Simulation summary

According to DFT-LDA, CSi5 (P3m1) has a unit-cell volume (Z = 1) of 97.69 Å³ and a volume per atom of 16.28 Å³.
At the r2SCAN meta-GGA level, rhombohedral WLaN₃ shows a cell volume (hexagonal axes, 30 atoms) of 389.1 Å³ and a volume per atom of 12.97 Å³.
According to MACE-MPA-0 (machine-learned potential), B4NP2As (Cm) has a unit cell volume of 173.0 Å³ and a number of atoms in the cell of 16.
According to SCAN+rVV10, BiK₃Te₄ (I4̄3m) has a unit cell volume of 599.8 Å³, a number of atoms in the cell of 16 and a volume per atom of 37.49 Å³.